First-principles data

* tetragonal MgZn2O3 (I4/mmm): DFT (r2SCAN) volume per atom 10 Å³/atom
* perovskite SrFeO3, +4.5% [001] uniaxial strain: hybrid DFT (HSE06) lowest optical-branch frequency at the BZ center (negative for an imaginary mode) 114.2 cm⁻¹
* orthorhombic CoUSe3 (Pnma): DFT (r2SCAN) magnitude of the Co spin magnetic moment with spin-orbit coupling 1.20 μ_B, magnitude of the U spin magnetic moment with spin-orbit coupling 1.81 μ_B, total spin moment (SOC included) 2.90 μB per formula unit
* tetragonal La4CoIr3Ge4 (I-42m): PET-OMat-S (machine-learned potential) VRH shear modulus G 35.50 GPa, Young's modulus (Voigt–Reuss–Hill average) 88.03 GPa, max. Γ phonon freq. (computed cell) 223.3 cm⁻¹, energy of mixing ΔE_mix (reference states: LaCoGe and LaIrGe, both in space group P4/nmm) 6.468 meV per atom, Poisson's ratio (Hill) 0.240, isotropic aggregate VP 3.340 km s⁻¹
* orthorhombic BaMg2MnTe4 (Cmcm): hybrid DFT (HSE06) calculated band gap 1.8 eV
* HfCrN (P4/nmm): OFR2 near-Fermi-level density of states (DOS, window half-width ≈ 0.2 eV) 0.519 states/eV per atom
* rhombohedral NbVMnNi9 (R3m): DFT (r2SCAN) (remark: metallic, and in good metals electrons carry most of the heat) Pugh's ratio B/G 2.32, compressional wave velocity 6.23 km s⁻¹, transverse elastic wave velocity vt 3.26 km s⁻¹, mean sound speed 3.64 km s⁻¹, ΘD 482 K, minimum lattice contribution to the thermal conductivity 1.4 W/m·K
* monoclinic Mn5Ge3Br16 (Cm): r2SCAN+U+rVV10 Bader partial charge averaged over Mn sites 1.36 e, Bader partial charge averaged over Ge sites 1.01 e, Bader partial charge averaged over Br sites -0.61 e
* orthorhombic La3FeC3 (Cmcm): DFT (r2SCAN) La 5d PDOS at EF (states/eV/La atom) 0.39, La 4f PDOS at EF (states/eV/La atom) 0.055, Fe 3d PDOS at EF (states/eV/Fe atom) 0.37, C 2p PDOS at EF (states/eV/C atom) 0.16
* Pt3PdCo4 (P4mm): DFT-PBEsol volume per atom 13 Å³/atom
* rhombohedral Ge7Si5C2 (R3m), C_i^{×}, 42-atom simulation cell, with respect to the elemental phases: DFT (LDA) (remark: doubtful: it includes the strain energy of another functional's geometry) formation energy 1.8 eV
* Y2Ni15Cu2 (R-3m), (11-23) surface: DFT (r2SCAN) specific surface energy 2.1 J m-2
* Hf0.625Sn0.375O2 (Pbcn), random alloy: hybrid DFT (HSE06) calculated band gap 5.0 eV
* monoclinic Mg3Cu8In (Cm): BEEF-vdW near-Fermi-level density of states (DOS, window half-width ≈ 0.4 eV) 0.390 states/eV per atom
* cubic HfOS (P2_13), -3% [001] uniaxial strain: DFT-PBEsol lowest optical-branch frequency at the BZ center (negative for an imaginary mode) 101.0 cm⁻¹, ⟨ε∞⟩ 7.396, long-wavelength refractive index n∞ averaged over polarisation directions 2.720
* amorphous Al0.7Si0.3OxNy (N/(N+O) = 0.25): r2SCAN+rVV10 (remark: a learned potential made the glass) κ_min (Cahill-Pohl, 300 K) 1.4 W/m·K, Cahill minimum lattice thermal conductivity κ_min at high temperature 1.9 W/m·K, longitudinal acoustic velocity 8.15 km s⁻¹, vT 4.54 km s⁻¹
* monoclinic PbB2SO2F2 (Cm): BEEF-vdW (remark: doubtful) reciprocal of the direction-averaged inverse hole effective mass 1.319 m₀
* orthorhombic Ba4GdSbO8 (Cmmm): DFT (r2SCAN) magnetic moment 0.5 μ_B/atom
* Rb5LiSOTe (P4mm): r2SCAN+D3(BJ)-ATM (remark: doubtful: it includes the strain energy of another functional's geometry) E_form -1.3 eV atom⁻¹
* monoclinic CaMn3(P2O7)2 (P2_1/c): r2SCAN+U E_form -2.6 eV atom⁻¹
* orthorhombic Ag4Au3 (Immm): DFT (r2SCAN) unscreened intraband plasma energy 8.05 eV, lowest principal unscreened plasma frequency 7.63 eV, Q_LSP (−ε′/ε″) at 633 nm 6.9, total solar absorptance of an opaque surface 15 %, T_lum (film thickness 10 nm) 62 %, hyperbolic bandwidth 0.00 eV
* orthorhombic TbNiAl4 (Cmcm): DFT (r2SCAN) principal EFG component Vzz at the Ni site -1.86 ×10²¹ V/m², EFG asymmetry parameter η at the Ni site 0.96, magnitude of the Ni quadrupole coupling constant 7.30 MHz, frequency of the uppermost Ni NQR line 4.17 MHz
* monoclinic B4SbAsP2 (Pm), m/n superlattice, m = 1, n = 1: PBEsol+D3(BJ) (remark: doubtful: the gap is so narrow that the bands may be inverted) reciprocal of the direction-averaged inverse hole effective mass 0.336 m₀
* orthorhombic BaSrCaSnO (Pmmm), m/n superlattice, m = 3, n = 3: MACE-MPA-0+D3(BJ) (machine-learned potential) E_form -1.6 eV atom⁻¹